Q: What does r²SCAN + SOC give for conduction electrons in SrYCuTe2Se (No. 63) (remark: The undoped crystal's own electrons and holes change the coefficient by 10 μV/K or more up to 10¹⁸ per cm³ at 900 K, and the second set's often at heavier doping and lower temperature too. Those values hang on the gap, and on giving electrons and holes the same relaxation time. r2SCAN usually makes a gap too narrow. HSE06 gives these bands a gap of 1.10 eV)?
A: The Seebeck coefficient at 300 K (doping 1e+18 per cm³) is -417 μV/K, the Seebeck coefficient at 300 K (doping 1e+19 per cm³) is -225 μV/K and the Seebeck coefficient at 300 K (doping 1e+20 per cm³) is -76 μV/K.

Task: estimate the r²SCAN + SOC result for conduction electrons in alpha-LiFeO2-type LiInO2.
Answer: Seebeck coefficient at 300 K (doping 1e+18 per cm³) -342 μV/K, Seebeck coefficient at 300 K (doping 1e+19 per cm³) -158 μV/K and Seebeck coefficient at 300 K (doping 1e+20 per cm³) -44 μV/K

Task: estimate the HSE06 + SOC result for holes in brucite Mg(OH)2 (P-3m1).
Answer: Seebeck coefficient at 300 K (doping 1e+18 per cm³) 746 μV/K, Seebeck coefficient at 300 K (doping 1e+19 per cm³) 548 μV/K, Seebeck coefficient at 300 K (doping 1e+20 per cm³) 352 μV/K and Seebeck coefficient at 300 K (doping 1e+21 per cm³) 165 μV/K

Task: estimate the HSE06 + SOC result for holes in Hg4Te2SeS (I-42m).
Answer: Seebeck coefficient at 300 K (doping 1e+18 per cm³) 12 μV/K, Seebeck coefficient at 300 K (doping 1e+19 per cm³) 145 μV/K, Seebeck coefficient at 300 K (doping 1e+20 per cm³) 81 μV/K and Seebeck coefficient at 300 K (doping 1e+21 per cm³) 31 μV/K

Q: What does HSE06 + SOC give for holes in Ba2MgB2S6 (C2/m)?
A: The Seebeck coefficient at 300 K (doping 1e+18 per cm³) is 577 μV/K, the Seebeck coefficient at 300 K (doping 1e+19 per cm³) is 379 μV/K, the Seebeck coefficient at 300 K (doping 1e+20 per cm³) is 184 μV/K and the Seebeck coefficient at 300 K (doping 1e+21 per cm³) is 44 μV/K.

Q: What does r²SCAN + SOC give for conduction electrons in La2CuSbS5 (No. 46)?
A: The Seebeck coefficient at 300 K (doping 1e+18 per cm³) is -591 μV/K, the Seebeck coefficient at 300 K (doping 1e+19 per cm³) is -395 μV/K, the Seebeck coefficient at 300 K (doping 1e+20 per cm³) is -210 μV/K and the Seebeck coefficient at 300 K (doping 1e+21 per cm³) is -49 μV/K.

Task: estimate the r²SCAN + SOC result for positive charge carriers (holes) in ScIr3Si7 (No. 167) (remark: The undoped crystal's own electrons and holes change the coefficient by 10 μV/K or more up to 10²⁰ per cm³ at 300 K, up to 10²⁰ at 600 K and up to 10²⁰ at 900 K, and the second set's often at heavier doping and lower temperature too. Those values, of which some even have their sign reversed, hang on the overlap, and on giving electrons and holes the same relaxation time. HSE06 gives these bands no gap).
Answer: Seebeck coefficient at 300 K (doping 1e+18 per cm³) -41 μV/K, Seebeck coefficient at 300 K (doping 1e+19 per cm³) -39 μV/K, Seebeck coefficient at 300 K (doping 1e+20 per cm³) -7 μV/K and Seebeck coefficient at 300 K (doping 1e+21 per cm³) 18 μV/K

Q: What does r²SCAN + SOC give for positive charge carriers (holes) in Ag2InF5 (No. 63) (remark: The undoped crystal's own electrons and holes change the coefficient by 10 μV/K or more up to 10¹⁸ per cm³ at 900 K, and the second set's often at heavier doping and lower temperature too. Those values hang on the gap, and on giving electrons and holes the same relaxation time. r2SCAN usually makes a gap too narrow. HSE06 gives these bands a gap of 2.95 eV; The holes are so heavy that they may hop rather than move in bands, which the calculation assumes)?
A: The Seebeck coefficient at 300 K (doping 1e+18 per cm³) is 738 μV/K, the Seebeck coefficient at 300 K (doping 1e+19 per cm³) is 539 μV/K, the Seebeck coefficient at 300 K (doping 1e+20 per cm³) is 341 μV/K and the Seebeck coefficient at 300 K (doping 1e+21 per cm³) is 141 μV/K.

Q: What does HSE06 + SOC give for conduction electrons in Mg2(PO4)Cl (No. 33)?
A: The Seebeck coefficient at 300 K (doping 1e+18 per cm³) is -383 μV/K, the Seebeck coefficient at 300 K (doping 1e+19 per cm³) is -194 μV/K and the Seebeck coefficient at 300 K (doping 1e+20 per cm³) is -59 μV/K.

Q: What does r²SCAN + SOC give for holes in ZnH4C4O4 (C2/c) (remark: The holes are so heavy that they may hop rather than move in bands, which the calculation assumes)?
A: The Seebeck coefficient at 300 K (doping 1e+18 per cm³) is 807 μV/K, the Seebeck coefficient at 300 K (doping 1e+19 per cm³) is 609 μV/K, the Seebeck coefficient at 300 K (doping 1e+20 per cm³) is 411 μV/K and the Seebeck coefficient at 300 K (doping 1e+21 per cm³) is 220 μV/K.

Q: What does HSE06 + SOC give for conduction electrons in Rb2TeSe4 (No. 12)?
A: The Seebeck coefficient at 300 K (doping 1e+18 per cm³) is -533 μV/K, the Seebeck coefficient at 300 K (doping 1e+19 per cm³) is -336 μV/K, the Seebeck coefficient at 300 K (doping 1e+20 per cm³) is -151 μV/K and the Seebeck coefficient at 300 K (doping 1e+21 per cm³) is -52 μV/K.

Q: What does r²SCAN + SOC give for conduction electrons in BiN2F3 (No. 11)?
A: The Seebeck coefficient at 300 K (doping 1e+18 per cm³) is -685 μV/K, the Seebeck coefficient at 300 K (doping 1e+19 per cm³) is -487 μV/K, the Seebeck coefficient at 300 K (doping 1e+20 per cm³) is -291 μV/K and the Seebeck coefficient at 300 K (doping 1e+21 per cm³) is -109 μV/K.

Task: estimate the r²SCAN + SOC result for holes in AgAsTeO6 (P-31c) (remark: The undoped crystal's own electrons and holes change the coefficient by 10 μV/K or more up to 10¹⁸ per cm³ at 600 K and up to 10¹⁹ at 900 K, and the second set's often at heavier doping and lower temperature too. Those values, of which some even have their sign reversed, hang on the gap, and on giving electrons and holes the same relaxation time. r2SCAN usually makes a gap too narrow. HSE06 gives these bands a gap of 2.06 eV).
Answer: Seebeck coefficient at 300 K (doping 1e+18 per cm³) 768 μV/K, Seebeck coefficient at 300 K (doping 1e+19 per cm³) 570 μV/K, Seebeck coefficient at 300 K (doping 1e+20 per cm³) 372 μV/K and Seebeck coefficient at 300 K (doping 1e+21 per cm³) 177 μV/K

Task: estimate the r²SCAN + SOC result for positive charge carriers (holes) in ordered Cs0.4Li0.6I (No. 12).
Answer: Seebeck coefficient at 300 K (doping 1e+18 per cm³) 518 μV/K, Seebeck coefficient at 300 K (doping 1e+19 per cm³) 323 μV/K, Seebeck coefficient at 300 K (doping 1e+20 per cm³) 149 μV/K and Seebeck coefficient at 300 K (doping 1e+21 per cm³) 42 μV/K

Q: What does HSE06 + SOC give for positive charge carriers (holes) in SrSiO3 (No. 221)?
A: The Seebeck coefficient at 300 K (doping 1e+18 per cm³) is 682 μV/K, the Seebeck coefficient at 300 K (doping 1e+19 per cm³) is 484 μV/K, the Seebeck coefficient at 300 K (doping 1e+20 per cm³) is 290 μV/K and the Seebeck coefficient at 300 K (doping 1e+21 per cm³) is 126 μV/K.

Task: estimate the HSE06 + SOC result for holes in Ca2GeO4 (Fddd).
Answer: Seebeck coefficient at 300 K (doping 1e+18 per cm³) 649 μV/K, Seebeck coefficient at 300 K (doping 1e+19 per cm³) 452 μV/K, Seebeck coefficient at 300 K (doping 1e+20 per cm³) 262 μV/K and Seebeck coefficient at 300 K (doping 1e+21 per cm³) 120 μV/K

Task: estimate the r²SCAN + SOC result for positive charge carriers (holes) in NH4BAsO4F (No. 9) (remark: The holes are so heavy that they may hop rather than move in bands, which the calculation assumes).
Answer: Seebeck coefficient at 300 K (doping 1e+18 per cm³) 817 μV/K, Seebeck coefficient at 300 K (doping 1e+19 per cm³) 619 μV/K, Seebeck coefficient at 300 K (doping 1e+20 per cm³) 420 μV/K and Seebeck coefficient at 300 K (doping 1e+21 per cm³) 221 μV/K

Task: estimate the r²SCAN + SOC result for conduction electrons in Al(OH)2Br·2H2O (No. 15).
Answer: Seebeck coefficient at 300 K (doping 1e+18 per cm³) -388 μV/K, Seebeck coefficient at 300 K (doping 1e+19 per cm³) -199 μV/K and Seebeck coefficient at 300 K (doping 1e+20 per cm³) -61 μV/K

Q: What does HSE06 + SOC give for conduction electrons in AgCuIn2Sn2S8 (No. 44)?
A: The Seebeck coefficient at 300 K (doping 1e+18 per cm³) is -293 μV/K, the Seebeck coefficient at 300 K (doping 1e+19 per cm³) is -123 μV/K and the Seebeck coefficient at 300 K (doping 1e+20 per cm³) is -66 μV/K.

Q: What does r²SCAN + SOC give for holes in Cu2CrS4 (I-42m) (remark: The undoped crystal's own electrons and holes change the coefficient by 10 μV/K or more up to 10¹⁹ per cm³ at 600 K and up to 10²⁰ at 900 K, and the second set's often at heavier doping and lower temperature too. Those values hang on the gap, and on giving electrons and holes the same relaxation time. r2SCAN usually makes a gap too narrow. HSE06 gives these bands a gap of 1.15 eV)?
A: The Seebeck coefficient at 300 K (doping 1e+18 per cm³) is 591 μV/K, the Seebeck coefficient at 300 K (doping 1e+19 per cm³) is 395 μV/K, the Seebeck coefficient at 300 K (doping 1e+20 per cm³) is 198 μV/K and the Seebeck coefficient at 300 K (doping 1e+21 per cm³) is 55 μV/K.

Q: What does HSE06 + SOC give for conduction electrons in NaPF6 (No. 225)?
A: The Seebeck coefficient at 300 K (doping 1e+18 per cm³) is -435 μV/K, the Seebeck coefficient at 300 K (doping 1e+19 per cm³) is -242 μV/K and the Seebeck coefficient at 300 K (doping 1e+20 per cm³) is -85 μV/K.

Task: estimate the HSE06 + SOC result for holes in ScTaIr2Sb2 (Pmn21).
Answer: Seebeck coefficient at 300 K (doping 1e+18 per cm³) 480 μV/K, Seebeck coefficient at 300 K (doping 1e+19 per cm³) 286 μV/K, Seebeck coefficient at 300 K (doping 1e+20 per cm³) 114 μV/K and Seebeck coefficient at 300 K (doping 1e+21 per cm³) 27 μV/K

Task: estimate the HSE06 + SOC result for holes in LaF3 (P63/mmc).
Answer: Seebeck coefficient at 300 K (doping 1e+18 per cm³) 610 μV/K, Seebeck coefficient at 300 K (doping 1e+19 per cm³) 412 μV/K, Seebeck coefficient at 300 K (doping 1e+20 per cm³) 222 μV/K and Seebeck coefficient at 300 K (doping 1e+21 per cm³) 78 μV/K

Task: estimate the r²SCAN + SOC result for electrons in K3MoO3(PO4) (C2/m) (remark: The electrons are so heavy that they may hop rather than move in bands, which the calculation assumes).
Answer: Seebeck coefficient at 300 K (doping 1e+18 per cm³) -710 μV/K, Seebeck coefficient at 300 K (doping 1e+19 per cm³) -512 μV/K, Seebeck coefficient at 300 K (doping 1e+20 per cm³) -313 μV/K and Seebeck coefficient at 300 K (doping 1e+21 per cm³) -114 μV/K